First-principles data

r2SCAN run on LaAuAs in P3m1 finished: NN Au–As separation = 2.59 angstrom, NN La–Au separation = 3.17 angstrom
r2SCAN run on Cu3SnS4 in I-42m finished: NN Cu–S separation = 2.28 angstrom, NN Sn–S separation = 2.44 angstrom
r2SCAN run on Pd8Mg2Te in No. 71 finished: NN Pd–Te separation = 2.54 angstrom, NN Mg–Pd separation = 2.70 angstrom, Pd–Pd nearest-neighbor distance = 2.72 angstrom
r2SCAN run on Au3Cs2H6 in No. 12 finished: H–H nearest-neighbor distance = 0.75 angstrom, NN Au–H separation = 1.64 angstrom, NN Cs–H separation = 3.03 angstrom
r2SCAN run on Ag10Si4O13 in No. 2 finished: NN Si–O separation = 1.60 angstrom, NN Ag–O separation = 2.16 angstrom
r2SCAN+rVV10 run on Ac2ONBr in No. 119 finished: NN Ac–N separation = 2.44 angstrom, NN Ac–O separation = 2.44 angstrom, NN Ac–Br separation = 3.72 angstrom
r2SCAN run on Fe2ErB2 in No. 139 finished: NN Fe–B separation = 2.16 angstrom, NN Er–B separation = 2.67 angstrom
r2SCAN run on Y8Ge5P in No. 82 finished: NN Y–P separation = 2.84 angstrom, NN Y–Ge separation = 2.88 angstrom
r2SCAN run on Sn2Au2Sr in No. 11 finished: NN Au–Sn separation = 2.69 angstrom, NN Sr–Au separation = 3.37 angstrom
r2SCAN+rVV10 run on C6H13N3O11P2Zn2 in No. 2 finished: NN H–O separation = 0.97 angstrom, NN N–H separation = 1.03 angstrom, NN H–C separation = 1.08 angstrom, NN C–O separation = 1.25 angstrom, C–C nearest-neighbor distance = 1.37 angstrom, NN P–O separation = 1.52 angstrom
r2SCAN run on AlIr7 in No. 225 finished: NN Ir–Al separation = 2.71 angstrom, Ir–Ir nearest-neighbor distance = 2.71 angstrom
r2SCAN run on Ce4TiO4S4 in C2/m finished: NN Ti–O separation = 1.91 angstrom, NN Ce–O separation = 2.30 angstrom, NN Ti–S separation = 2.56 angstrom, NN Ce–S separation = 2.99 angstrom
r2SCAN+rVV10 run on AuO in No. 12 finished: NN Au–O separation = 2.02 angstrom
r2SCAN+rVV10 run on GdKRb2Cl6 in No. 225 finished: NN Gd–Cl separation = 2.64 angstrom, NN K–Cl separation = 2.90 angstrom, NN Rb–Cl separation = 3.92 angstrom
r2SCAN run on CrKRbO4 in No. 11 finished: NN Cr–O separation = 1.63 angstrom, NN K–O separation = 2.68 angstrom, NN Rb–O separation = 3.01 angstrom
r2SCAN run on Ni4Mg3Sc in No. 123 finished: NN Mg–Ni separation = 2.63 angstrom, NN Sc–Ni separation = 2.66 angstrom
r2SCAN run on Bi2LuO4Br in No. 123 finished: NN Bi–O separation = 2.22 angstrom, NN Lu–O separation = 2.35 angstrom, NN Bi–Br separation = 3.47 angstrom
r2SCAN run on SnMn3 in No. 59 finished: Mn–Mn nearest-neighbor distance = 2.73 angstrom, NN Mn–Sn separation = 2.80 angstrom
r2SCAN run on BeCoFeV in No. 216 finished: NN Fe–Be separation = 2.35 angstrom, NN V–Co separation = 2.35 angstrom, NN V–Fe separation = 2.35 angstrom
r2SCAN run on IrK2H7 in No. 15 finished: NN Ir–H separation = 1.61 angstrom, NN K–H separation = 2.64 angstrom
r2SCAN run on ReNa3F8 in No. 139 finished: NN Re–F separation = 2.01 angstrom, NN Na–F separation = 2.35 angstrom
r2SCAN run on Ni3ScB2 in No. 74 finished: NN Ni–B separation = 2.05 angstrom, NN Sc–B separation = 2.60 angstrom
r2SCAN run on Zn5Ag6Mg in No. 71 finished: NN Ag–Zn separation = 2.70 angstrom, NN Mg–Ag separation = 2.79 angstrom
r2SCAN run on Ca2PtGe in Amm2 finished: NN Pt–Ge separation = 2.46 angstrom, NN Ca–Ge separation = 2.97 angstrom, NN Ca–Pt separation = 2.99 angstrom
r2SCAN+rVV10 run on Sc2GeTe4 in No. 12 finished: NN Sc–Te separation = 2.87 angstrom, NN Ge–Te separation = 2.97 angstrom
r2SCAN run on MgY3 in No. 123 finished: NN Y–Mg separation = 3.29 angstrom, Y–Y nearest-neighbor distance = 3.61 angstrom
r2SCAN run on Al6Zn2Co in No. 189 finished: NN Co–Al separation = 2.43 angstrom, NN Zn–Al separation = 2.61 angstrom
r2SCAN run on ZrScCuS4 in No. 74 finished: NN Cu–S separation = 2.30 angstrom, NN Zr–S separation = 2.56 angstrom, NN Sc–S separation = 2.57 angstrom
r2SCAN run on Pt3Ti5 in No. 193 finished: Ti–Ti nearest-neighbor distance = 2.48 angstrom, NN Ti–Pt separation = 2.69 angstrom
r2SCAN+U+rVV10 run on MnAg2Na2Cl6 in No. 12 finished: NN Mn–Cl separation = 2.51 angstrom, NN Ag–Cl separation = 2.71 angstrom, NN Na–Cl separation = 2.73 angstrom
r2SCAN+rVV10 run on ordered Cs0.5Rb0.5GaBr4 in No. 148 finished: NN Ga–Br separation = 2.33 angstrom, NN Rb–Br separation = 3.44 angstrom, NN Cs–Br separation = 3.71 angstrom
r2SCAN run on AuCu3Ti4 in No. 99 finished: NN Ti–Cu separation = 2.62 angstrom, Cu–Cu nearest-neighbor distance = 2.63 angstrom, NN Cu–Au separation = 2.64 angstrom, NN Ti–Au separation = 2.68 angstrom